formula	symmetry	case	measured	method	remark	result
Ca2AuZn2P3	P63/mmc	-	-	DFT-r2SCAN	-	ratio of bulk to shear moduli (K/G) 1.82; longitudinal wave velocity 5.02 km/s; shear-wave speed c$_{s}$ 2.83 km/s; average sound speed v$_{avg}$ 3.14 km/s; θ$_{D}$ 345 K; κ$_{ph}$,min 0.81 W/m-K
hexagonal Al$_{2}$BaO$_{4}$ (10$\bar{1}$1) surface	P6$_{3}$, #173	outermost layer 3 O, subsurface Al, from the bulk band edges	-	DFT-HSE06	-	conduction band minimum below the vacuum level 1.02 eV
AlBa$_{3}$N$_{3}$	P2$_{1}$/c, #14	-	-	DFT-HSE06	-	volume 19.6 Å3/atom
CeBaCs$_{2}$Se$_{4}$	P2/m, #10	-	-	r2SCAN+rVV10	-	Ce–Se nearest-neighbor distance 2.83 Å; Ba–Se nearest-neighbor distance 3.22 Å; Cs–Se nearest-neighbor distance 3.52 Å
orthorhombic W$_{3}$Y$_{2}$O$_{12}$	-	-	density = 4.4 g/cm³, formation enthalpy = -4740 kJ/mol, or -2.89 eV/atom	DFT-r2SCAN	-	E$_{hull}$ 17 meV per atom; cohesive energy E$_{c}$ 6.74 eV atom⁻¹; calculated density 4.27 g/cm^3; formation enthalpy with spin-orbit coupling -2.840 eV atom⁻¹
NbYSr$_{2}$O$_{6}$	C2/m, #12	-	-	DFT-r2SCAN	-	ΔH$_{f}$ -3.38 eV atom⁻¹
Ga$_{2}$Pt$_{2}$Ti$_{3}$	C2/m, #12	-	-	DFT-r2SCAN	-	average QTAIM atomic volume of Ti 10.8 Å³; average QTAIM atomic volume of Pt 22.9 Å³; average QTAIM atomic volume of Ga 16.0 Å³
AlInBa	I4/mmm, #139	-	-	DFT-PBEsol	-	ΔH$_{f}$ -0.27 eV atom⁻¹
Y8Bi3Te4Se	R-3m	-	-	r2SCAN+rVV10	-	electric field gradient V$_{zz}$ at Bi -4.15 ×10²¹ V/m²; EFG asymmetry (Bi) 0.08; size of the Bi NMR quadrupolar coupling C$_{Q}$ 42.3 MHz; Bi NQR frequency ν$_{NQR}$ (highest line) 7.05 MHz; electric field gradient V$_{zz}$ at Se 1.27 ×10²¹ V/m²; EFG asymmetry (Se) 0.00
wurtzite-kesterite ZnCu$_{2}$SiS$_{4}$	-	CB electrons	-	r2SCAN with spin–orbit coupling	-	Seebeck coefficient at 300 K and a carrier concentration of 1e+18 cm⁻³ -314 μV K⁻¹; Seebeck coefficient at 300 K and a carrier concentration of 1e+19 cm⁻³ -140 μV K⁻¹; Seebeck coefficient at 300 K and a carrier concentration of 1e+20 cm⁻³ -94 μV K⁻¹; Seebeck coefficient at 300 K and a carrier concentration of 1e+21 cm⁻³ -47 μV K⁻¹
NiFeMnSi	F$\bar{4}$3m, #216	-	-	DFT-r2SCAN	-	reflectivity (450 nm) 42 %; reflectivity (550 nm) 50 %; reflectivity (633 nm) 53 %; reflectivity (650 nm) 52 %
Mg2HgSe2Te	Cm	-	-	TPSSh	-	computed bandgap 1.85 eV
ordered Sc$_{0.5}$Al$_{0.5}$N	P4/mmm, #123	(001) plane strained biaxially by -2.4%	-	DFT-PBEsol	-	volume 9.6 Å3/atom
Ti$_{15}$AlO$_{32}$	P$\bar{4}$m2, #115	-	-	r2SCAN+U	-	ΔH$_{f}$ -3.24 eV atom⁻¹
antifluorite Ir$_{2}$P(100) on top of rhombohedral CaGa$_{2}$As$_{2}$(10$\bar{1}$4)	-	-	-	r2SCAN+rVV10	-	minimum atom–atom distance between film and substrate 2.42 Å; interfacial dipole energy 1.62 eV
hexagonal Be(0001) deposited on trigonal Te(10$\bar{1}$0)	-	-	-	r2SCAN+rVV10 with HSE06 band edges	this method failed a lab check: a barrier's change between two metals on one substrate	electron injection barrier 0.44 eV; hole injection barrier -0.03 eV
NbY$_{6}$S$_{12}$	R$\bar{3}$, #148	-	-	MACE-MPA-0 (machine-learned potential)	without LO-TO splitting	ω$_{max}$(Γ) 338 cm^-1
Al$_{8}$HfY$_{3}$	P3m1, #156	-	-	DFT-r2SCAN	-	average QTAIM charge of Y 1.38 e; average QTAIM charge of Hf 0.88 e; average QTAIM charge of Al -0.63 e
MgSc$_{2}$O	R3m, #160	-	-	DFT-r2SCAN	-	computed bandgap 0.00 eV
La3InSn6	Cmmm	-	-	DFT-r2SCAN	-	number of electrons in occupied 5d states per La atom 2.3; normalized first moment of the occupied La 5d projected density of states about E$_{F}$ -2.29 eV; number of electrons in occupied 4f states per La atom 0.2; normalized first moment of the occupied La 4f projected density of states about E$_{F}$ -1.20 eV; number of electrons in occupied 5s states per In atom 1.2; normalized first moment of the occupied In 5s projected density of states about E$_{F}$ -5.12 eV
MgTe2O5	Pbcn	(001) surface, ending in Te over O	-	DFT-r2SCAN	-	outward relaxation of surface Te atoms relative to the slab center -0.10 Å
La$_{4}$N$_{2}$Br	R$\bar{3}$m, #166	-	-	r2SCAN+rVV10	-	magnetic moment 0.00 Bohr magnetons per atom
Ti1.5Zr0.5InN	P63/mmc	random alloy	-	DFT-r2SCAN	-	volume 15.2 Å3/atom
K2AgVS4	Fddd	on the r2SCAN+rVV10 structure	-	HISS	-	computed smallest valence-to-conduction band separation at the same k-point 2.77 eV
Al4BiSb3	Pmn21	(010) surface	-	RPBE	-	energy of nitrogen adsorption with the revised Perdew–Burke–Ernzerhof (RPBE) functional 0.89 eV
Ge$_{7}$Si$_{25}$	P1, #1	substitutional N on the Ge site, 1a site, fractional coordinates 0.87, 0.37, 0.75, growth limit where the defect forms most readily	-	r2SCAN with HSE06 band edges	further charges may be stable	formation energy at the VBM for charge state 0 3.94 eV; formation energy at the VBM for charge state -1 4.41 eV
Au$_{2}$BaGeS$_{2}$Se$_{2}$	P2$_{1}$2$_{1}$2, #18	-	-	DFT-HSE06	-	computed bandgap 1.72 eV
L12 CoNi$_{3}$	Pm$\bar{3}$m, #221	-	-	SOGGA	-	lowest optical-branch frequency at the BZ center (negative for an imaginary mode) 219.4 cm^-1
TlRuF$_{6}$ (11$\bar{2}$0) surface	R$\bar{3}$m, #166	thickness t = 7.7 Å	-	HISS	-	magnetic moment 0.38 Bohr magnetons per atom
PdNa$_{2}$O$_{2}$	Cmc2$_{1}$, #36	-	-	r2SCAN shifted to the HSE06 gap	-	photon energy hν at the 1 per micron onset of direct absorption 3.89 eV; computed absorption onset energy minus bandgap 0.51 eV; photon energy hν at the 10 per micron onset of direct absorption 3.96 eV; optical absorption coefficient for vertical transitions at a wavelength of 589 nm 0.00 per μm; ideal solar conversion efficiency of a 0.5 micron thick PV cell without phonon-assisted absorption 0.1 %
Mg2Pt5Ga	Pbam	-	-	DFT-r2SCAN	-	CIE 1976 lightness 86; redness (a*) -2; b* (CIELAB color) 4; C*$_{ab}$ 5
VInCs2I6	C2/m	-	-	DFT-HSE06	-	computed bandgap 1.07 eV